## Na2RbBO3 [Pmmn, No. 59]
r2SCAN results
unit cell volume (14 atoms): 190.5 Å³

## Cs2HfB2O6 [R-3m, No. 166]
r²SCAN+rVV10 results
unit cell volume (hexagonal axes, 33 atoms): 502.9 Å³

## Ni3Pd2Fe [P4mm, No. 99]
MACE-MPA-0 (machine-learned potential) results
unit cell volume: 76.40 Å³
number of atoms in the cell: 6

## Cd2SrAs2 [P-3m1, No. 164]
LDA results
unit cell volume: 121.1 Å³
number of formula units Z: 1
volume per atom: 24.22 Å³

## MoCsOBr2F3 [C2/m, No. 12]
rev-vdW-DF2 results
unit cell volume (32 atoms): 797.8 Å³

## Al2RhRu [P4/mmm, No. 123]
PBE results
unit cell volume (Z = 2): 108.2 Å³

## TaPb2FeO6 [Pmna, No. 53]
PBEsol results
remark: not the ground state
unit cell volume: 251.9 Å³
number of formula units Z: 2

## BaCo2As2O8 [R-3, No. 148]
r²SCAN+U results
unit cell volume (hexagonal axes): 512.1 Å³
number of formula units Z: 3

## HfPbBa2O6 [P4/mmm, No. 123]
PBE+U results
unit cell volume (Z = 1): 157.8 Å³

## RbCoF3 [Pm-3m]
r²SCAN+U results
unit cell volume (5 atoms): 70.05 Å³

## ZnCo2Sc [Fm-3m, No. 225]
r2SCAN results
unit cell volume: 214.9 Å³
number of formula units Z: 4

## Na3OI [Pm-3m, No. 221]
WC results
unit cell volume (5 atoms): 102.7 Å³

## AuP [Imma]
PBEsol results
unit cell volume (Z = 4): 161.2 Å³

## InPb3Al8 [P-3m1]
PBE results
unit cell volume (Z = 1): 268.1 Å³

## ordered Si0.5Ge0.5 [P3m1, No. 156]
GFN1-xTB (tight binding) results
unit cell volume (8 atoms): 185.3 Å³

## Sc3MgRu [Pmma]
r2SCAN results
unit cell volume (Z = 2): 214.5 Å³

## SnZnSbP [Cc, No. 9]
optB86b-vdW results
unit cell volume (Z = 4): 430.2 Å³

## CeLi2RbI6 [R3, No. 146]
r²SCAN+U results
unit cell volume (hexagonal axes): 1209 Å³
number of formula units Z: 3

## SmRbGeSe4 [P2_12_12_1, No. 19]
r²SCAN+rVV10 results
unit cell volume: 833.3 Å³
number of formula units Z: 4

## CdMg2S2Se [Cmc2_1, No. 36]
r2SCAN results
unit cell volume (Z = 4): 591.1 Å³

## Hg4Cd3STe6 [Cm, No. 8]
PET-MAD-S 1.6 (machine-learned potential) results
unit cell volume: 947.0 Å³
number of atoms in the cell: 28

## Ru6Hf2C [Fm-3m, No. 225]
MS-B86bl results
unit cell volume (36 atoms): 502.6 Å³

## CdZn2I6 [Fdd2]
r²SCAN+rVV10 results
unit cell volume (72 atoms): 3017 Å³

## LiNbS3 [R-3]
SCAN+rVV10 results
unit cell volume (hexagonal axes): 580.6 Å³
number of formula units Z: 6
volume per atom: 19.35 Å³